Calculated properties

| compound | symmetry | system | method | remark | thermoelectric power (TEP) at 300 K with doping of 1e+18 per cubic centimetre [μV/K] | thermoelectric power (TEP) at 300 K with doping of 1e+19 per cubic centimetre [μV/K] | thermoelectric power (TEP) at 300 K with doping of 1e+20 per cubic centimetre [μV/K] | thermoelectric power (TEP) at 300 K with doping of 1e+21 per cubic centimetre [μV/K] |
|---|---|---|---|---|---|---|---|---|
| AgSn2TeS3 | R-3m | holes | r²SCAN with spin–orbit coupling | The undoped crystal's own electrons and holes change the coefficient by 10 μV/K or more up to 10¹⁹ per cm³ at 300 K, up to 10²⁰ at 600 K and up to 10²¹ at 900 K, and the second set's often at heavier doping and lower temperature too. Those values, of which some even have their sign reversed, hang on the gap, and on giving electrons and holes the same relaxation time. r2SCAN usually makes a gap too narrow. HSE06 gives these bands a gap of 0.49 eV | 74 | 322 | 226 | 60 |